DFT results

Calculations on monoclinic Sn2Cu2Au3Ag (Pm, no. 6) with GGA-PBE yield a unit-cell volume of 149.7 Å³ and a number of atoms in the cell of 8.

Calculations on orthorhombic InPt3Rh (Cmcm, no. 63) with MACE-MPA-0 (machine-learned potential) yield a unit-cell volume (20 atoms) of 321.4 Å³ and a volume per atom of 16.07 Å³.

With r²SCAN, we obtain for Al3NPAs (P3m1) a unit-cell volume (Z = 1) of 105.4 Å³.

With GGA-PBEsol, we obtain for orthorhombic FeSc4Zr2As2 (Amm2, no. 38) a unit-cell volume of 341.4 Å³ and a number of atoms in the cell of 18.

Calculations on monoclinic Au12Ag2Cu19Pd3 (C2/m, no. 12) with r²SCAN yield a unit-cell volume (72 atoms) of 1018 Å³.

With r²SCAN, we obtain for monoclinic AlAg (P2_1/m, no. 11) a unit-cell volume (Z = 4) of 134.7 Å³.

With GGA-PBEsol, we obtain for tetragonal Ca4AsTe2Cl (I4/mmm, no. 139) a unit-cell volume of 461.6 Å³ and a number of formula units Z of 2.

Calculations on trigonal Ga3Ni2Co4Fe3 (P-3m1, no. 164) with PET-OMat-S (machine-learned potential) yield a unit-cell volume (Z = 1) of 141.6 Å³.